1. Sc4AsS3 (Cmmm): r²SCAN colour CIELAB (L*) 49, colour CIELAB (a*) 16, colour CIELAB (b*) -4, colour CIELAB (C*) 17
2. Pt2AgSn (P4/mmm): r²SCAN colour CIELAB (L*) 77, colour CIELAB (a*) 3, colour CIELAB (b*) 2, colour CIELAB (C*) 4
3. V3W3Ge2 (R32): r²SCAN colour CIELAB (L*) 81, colour CIELAB (a*) 0.00, colour CIELAB (b*) 1, colour CIELAB (C*) 1
4. Sr3Pd2Au2Si4 (Immm): r²SCAN colour CIELAB (L*) 76, colour CIELAB (a*) -1, colour CIELAB (b*) 9, colour CIELAB (C*) 9
5. Co2Al (Cmcm): r²SCAN colour CIELAB (L*) 76, colour CIELAB (a*) 0.00, colour CIELAB (b*) 5, colour CIELAB (C*) 5
6. La5CuZn4 (P4/mmm): r²SCAN colour CIELAB (L*) 83, colour CIELAB (a*) -3, colour CIELAB (b*) -2, colour CIELAB (C*) 4
7. ZrGa2 (Cmmm): r²SCAN colour CIELAB (L*) 78, colour CIELAB (a*) 1, colour CIELAB (b*) -1, colour CIELAB (C*) 2
8. 3R-NbSe2: r²SCAN+rVV10 colour CIELAB (L*) 65, colour CIELAB (a*) -2, colour CIELAB (b*) -6, colour CIELAB (C*) 6